Calculated properties

| formula | space group | theory | result |
|---|---|---|---|
| InWMoO4 | P1 | r²SCAN | total magnetic moment 0.00 μB per formula unit |
| BiGa2O5 | P-1 | r2SCAN+rVV10 | total spin moment 0.00 μB/formula unit |
| SrPt2O4 | I41/a | r²SCAN | net moment 0.00 μB/formula unit |
| LiTaWN4 | P-1 | r²SCAN | net moment per formula unit 0.00 μB |